Computed values

gamma′-gallium(II) selenide by r2SCAN+rVV10 -> hole effective mass in the ab plane 1.5 mₑ, hole effective mass along the c axis 0.14 mₑ; vs experiment: GaSe (phase not stated): hole mass 0.8 m_e (in the basal plane), hole mass 0.07 m_e (single crystal, along c, 77 K, near valence band edge, from WKB analysis of decay constant in the gap, tunnelling J-V analysis)
27H-silicon carbide, +1% uniaxial strain along [11-20] by r2SCAN+D4 -> ΔE vs. the undeformed cell 1.576 meV/atom, uniaxial stress (tension positive) 4.888 GPa
Ba3SiS5 (space group Pnma), free carriers (electrons) by HSE06 + SOC -> Seebeck coefficient at 900 K and a carrier concentration of 1e+18 cm⁻³ -703 μV/K, Seebeck coefficient at 900 K and a carrier concentration of 1e+19 cm⁻³ -505 μV/K, Seebeck coefficient at 900 K and a carrier concentration of 1e+20 cm⁻³ -311 μV/K, Seebeck coefficient at 900 K and a carrier concentration of 1e+21 cm⁻³ -134 μV/K
Ca2RuH6 (space group Fm-3m) by r2SCAN -> slope of Eg versus pressure 21.4 meV/GPa, calculated derivative of the band gap with respect to ln V -1.31 eV, calculated slope of the minimum direct gap vs. ln(V/V0) -1.33 eV, K 61.2 GPa
R-3m KErS2(10-14) on F-43m InAs(110) by r2SCAN+rVV10 with HSE06 band edges (remark: 4f levels left out) -> Ev(film) - Ev(substrate) -1.29 eV, Ec(film) - Ec(substrate) 1.61 eV
Nb5Si2As (space group I4/mcm) by r2SCAN -> average Bader charge of Nb 0.76 e, average Bader charge of Si -1.19 e, average Bader charge of As -1.43 e
LaAl2 (space group Imma) by r2SCAN -> ΔEf -0.5 eV per atom; vs experiment: LaAl2 (Fd-3m): formation enthalpy -150.7 kJ/mol, or -0.5206 eV/atom
WSi2 (101) (I4/mmm)/TlAsS2 (001) (P21/c) stack by r2SCAN+rVV10 -> shortest nearest-neighbor distance across the interface 2.13 Å, interface dipole 1.14 eV